Formula  Space group  System  Functional  ε_⊥ (normal to the (110) plane) [%]
Y4FeRuNi2  I4/mmm  -2.25% biaxial strain in the (110) plane  DFT-r2SCAN  1.413